DFT results

AuCNO (Cmcm) by r2SCAN → lowest zone-centre optic mode frequency (negative when imaginary) 24.34 cm-1, mean high-frequency relative permittivity 5.036, direction-averaged n(0) 2.244
CuGaLaNi (R3m) by r2SCAN → lowest zone-centre optic mode frequency (negative when imaginary) 81.42 cm-1